When WCs₂OBrCl₄ (I4mm, tetragonal) is calculated with r2SCAN meta-GGA, the energy of mixing from Cs2WOBr5 and Cs2WOCl5 in the I4mm structure is 4.551 meV/atom.